Calculated properties

When Sc6ZrIn (P4/mmm, no. 123) is calculated with r²SCAN, the distance to the convex hull is 52 meV/atom, the cohesive energy per atom is 4.17 eV atom⁻¹, the density of states at the Fermi level is 0.87 per eV per atom, the bare linear specific-heat coefficient γb is 16.48 mJ/(mol K²) and the ρ_calc is 4.15 g/cm3.
When Hf5FeRu4 (P4/mmm, no. 123) is calculated with r²SCAN, the distance to the convex hull is 13 meV/atom, the cohesive energy per atom is 6.88 eV atom⁻¹, the density of states at the Fermi level is 0.23 per eV per atom, the bare linear specific-heat coefficient γb is 5.4 mJ/(mol K²), the ρ_calc is 13.54 g/cm3 and the formation energy per atom including spin-orbit coupling is -0.727 eV atom⁻¹.
When Nb6MoRu (Pm-3) is calculated with r²SCAN, the distance to the convex hull is 76 meV/atom, the cohesive energy per atom is 6.41 eV atom⁻¹, the density of states at the Fermi level is 0.88 per eV per atom, the bare linear specific-heat coefficient γb is 16.64 mJ/(mol K²) and the ρ_calc is 9.04 g/cm3.
When Ni2PaO6 (C2/m) is calculated with r2SCAN+U, the distance to the convex hull is 127 meV/atom, the density of states at the Fermi level is 0.08 per eV per atom, the bare linear specific-heat coefficient γb is 1.80 mJ/(mol K²), the ρ_calc is 7.20 g/cm3 and the formation energy per atom including spin-orbit coupling is -1.979 eV atom⁻¹.
We ran r²SCAN on Ba2Pd3As3 (Immm, no. 71) and found that its distance to the convex hull is 0.0 meV/atom, its cohesive energy per atom is 4.06 eV atom⁻¹, its density of states at the Fermi level is 0.33 per eV per atom, its bare linear specific-heat coefficient γb is 6.24 mJ/(mol K²) and its ρ_calc is 7.45 g/cm3.
When YTiAl4 (F-43m) is calculated with r²SCAN, the distance to the convex hull is 89 meV/atom, the cohesive energy per atom is 4.30 eV atom⁻¹, the density of states at the Fermi level is 0.34 per eV per atom, the bare linear specific-heat coefficient γb is 4.74 mJ/(mol K²) and the ρ_calc is 3.73 g/cm3.
When Hf3PN6 (Cmc21, no. 36) is calculated with r²SCAN, the distance to the convex hull is 74 meV/atom, the cohesive energy per atom is 6.54 eV atom⁻¹, the density of states at the Fermi level is 0.09 per eV per atom, the bare linear specific-heat coefficient γb is 2.0 mJ/(mol K²), the ρ_calc is 9.55 g/cm3 and the formation energy per atom including spin-orbit coupling is -1.414 eV atom⁻¹.
When Y2Zn7In (P-4m2, no. 115) is calculated with r²SCAN, the distance to the convex hull is 36 meV/atom, the cohesive energy per atom is 2.46 eV atom⁻¹, the density of states at the Fermi level is 0.46 per eV per atom, the bare linear specific-heat coefficient γb is 10.9 mJ/(mol K²) and the ρ_calc is 6.73 g/cm3.
When PdAg8Au3 (P2/m, no. 10) is calculated with r²SCAN, the distance to the convex hull is 7 meV/atom, the cohesive energy per atom is 3.18 eV atom⁻¹, the density of states at the Fermi level is 0.25 per eV per atom, the bare linear specific-heat coefficient γb is 7.1 mJ/(mol K²), the ρ_calc is 12.64 g/cm3 and the formation energy per atom including spin-orbit coupling is -0.072 eV atom⁻¹.
We ran r²SCAN on Pt7ZnBi2P2 (I4/mmm, no. 139) and found that its distance to the convex hull is 0.0 meV/atom, its cohesive energy per atom is 4.84 eV atom⁻¹, its density of states at the Fermi level is 0.50 per eV per atom, its bare linear specific-heat coefficient γb is 14.3 mJ/(mol K²), its ρ_calc is 14.16 g/cm3 and its formation energy per atom including spin-orbit coupling is -0.401 eV atom⁻¹.
We ran r²SCAN on Li8Hg2In (R-3m, no. 166) and found that its distance to the convex hull is 13 meV/atom, its cohesive energy per atom is 1.74 eV atom⁻¹, its density of states at the Fermi level is 0.36 per eV per atom, its bare linear specific-heat coefficient γb is 9.5 mJ/(mol K²), its ρ_calc is 4.86 g/cm3 and its formation energy per atom including spin-orbit coupling is -0.315 eV atom⁻¹.
When Zr3Ti2Sb3 (P63/mcm, no. 193) is calculated with r²SCAN, the distance to the convex hull is 35 meV/atom, the cohesive energy per atom is 4.97 eV atom⁻¹, the density of states at the Fermi level is 0.94 per eV per atom, the bare linear specific-heat coefficient γb is 17.76 mJ/(mol K²), the ρ_calc is 7.33 g/cm3 and the formation energy per atom including spin-orbit coupling is -0.715 eV atom⁻¹.